First-principles data

1. CuI (P3m1, trigonal): r²SCAN shifted to the HSE06 gap with spin–orbit coupling n⊥c (λ = 589 nm) 2.41, index of refraction along c at a wavelength of 589 nm 2.49 [measured: CuI (F-43m): refractive index = 2.32 (at 632 nm); CuI (marshite, F-43m): refractive index = 2.345 (at 589 nm)]
2. C8H3BrO4Zn (P21/c, monoclinic): r²SCAN+rVV10 shifted to the HSE06 gap refractive index at 589 nm for light polarized at 33° to a 1.70, refractive index along the b axis at 589 nm 1.89, n(589 nm) at 40° from c 2.07
3. C12H14N2O7S (P-1, triclinic): r²SCAN+rVV10 shifted to the HSE06 gap refractive index at 589 nm for light polarized at 15° to a 1.55, n(589 nm) at 23° from c 1.86, refractive index at 589 nm in a direction 26° from the b axis 2.00
4. C16H10O5 (Pc, monoclinic): r²SCAN+rVV10 shifted to the HSE06 gap index of refraction for 589 nm light polarized perpendicular to the bc-plane 1.67, index of refraction along c at a wavelength of 589 nm 1.89, refractive index along the b axis at 589 nm 1.92
5. Sn3(PO4)2 (C2/c, monoclinic): r²SCAN shifted to the HSE06 gap refractive index along the b axis at 589 nm 1.92, refractive index at 589 nm for light polarized at 16° to a 1.95, n(589 nm) at 45° from c 1.97
6. NaBaP (P-62m, hexagonal): r²SCAN+rVV10 shifted to the HSE06 gap n⊥c (λ = 589 nm) 3.29, index of refraction along c at a wavelength of 589 nm 3.18
7. Fe2(C2O4)(HPO4)2·2H2O (P-1): r²SCAN+U+rVV10 shifted to the HSE06 gap refractive index at 589 nm in a direction 52° from the b axis 1.63, refractive index at 589 nm for light polarized at 38° to a 1.71, n(589 nm) at 48° from c 1.81
8. Pb2OBrF (Cmme): r²SCAN shifted to the HSE06 gap refractive index at 589 nm for light polarized along a 2.30, refractive index along the b axis at 589 nm 2.25, index of refraction along c at a wavelength of 589 nm 2.26
9. MnCr2GeS6 (R3, rhombohedral): r²SCAN shifted to the HSE06 gap n⊥c (λ = 589 nm) 3.18, index of refraction along c at a wavelength of 589 nm 3.39
10. RbAuSe2 (Cmcm): r²SCAN+rVV10 shifted to the HSE06 gap refractive index at 589 nm for light polarized along a 1.79, refractive index along the b axis at 589 nm 2.74, index of refraction along c at a wavelength of 589 nm 3.46
11. SmLuS3 (Cmcm): r²SCAN shifted to the HSE06 gap refractive index at 589 nm for light polarized along a 2.82, refractive index along the b axis at 589 nm 2.73, index of refraction along c at a wavelength of 589 nm 2.69
12. Hf2FePdSb2 (I-42d, tetragonal): r²SCAN shifted to the HSE06 gap n⊥c (λ = 589 nm) 5.72, index of refraction along c at a wavelength of 589 nm 5.89
13. K2Hg2Te2Se (C2/m, monoclinic): r²SCAN+rVV10 shifted to the HSE06 gap refractive index along the b axis at 589 nm 2.81, refractive index at 589 nm for light polarized at 13° to a 3.03, n(589 nm) at 47° from c 3.74
14. PbVF5 (I4/m): r²SCAN+U shifted to the HSE06 gap n⊥c (λ = 589 nm) 1.68, index of refraction along c at a wavelength of 589 nm 1.72
15. C3H6LiO7P (P-1, triclinic): r²SCAN+rVV10 shifted to the HSE06 gap n(589 nm) at 40° from c 1.51, refractive index at 589 nm for light polarized at 40° to a 1.60, refractive index at 589 nm in a direction 18° from the b axis 1.78
16. BaPb2HgF8 (Pmmm): r²SCAN shifted to the HSE06 gap refractive index at 589 nm for light polarized along a 1.75, refractive index along the b axis at 589 nm 1.76, index of refraction along c at a wavelength of 589 nm 1.76
17. Th2N2Po (I4/mmm, tetragonal): r²SCAN shifted to the HSE06 gap with spin–orbit coupling n⊥c (λ = 589 nm) 3.66, index of refraction along c at a wavelength of 589 nm 3.26
18. Sr4BiSbBr2 (P2/m, monoclinic): r²SCAN+rVV10 shifted to the HSE06 gap refractive index along the b axis at 589 nm 2.99, index of refraction along c at a wavelength of 589 nm 3.00, index of refraction for 589 nm light polarized perpendicular to the bc-plane 3.14
19. K3YAc2S6 (C2/m, monoclinic): r²SCAN+rVV10 shifted to the HSE06 gap index of refraction at 589 nm for light polarized perpendicular to the ab-plane 2.10, refractive index along the b axis at 589 nm 2.22, refractive index at 589 nm for light polarized along a 2.22
20. CsNaTlBr3 (P21/m): r²SCAN shifted to the HSE06 gap with spin–orbit coupling refractive index at 589 nm for light polarized at 10° to a 1.91, refractive index (589 nm, nearly ⊥ ab plane) 1.96, refractive index along the b axis at 589 nm 2.00
21. BSeCl (C2/m, monoclinic): r²SCAN+rVV10 shifted to the HSE06 gap refractive index (589 nm, nearly ⊥ ab plane) 1.82, refractive index at 589 nm for light polarized at 7° to a 2.11, refractive index along the b axis at 589 nm 2.64
22. TlCdMoF6 (P-31c, trigonal): r²SCAN+U shifted to the HSE06 gap n⊥c (λ = 589 nm) 1.66, index of refraction along c at a wavelength of 589 nm 1.63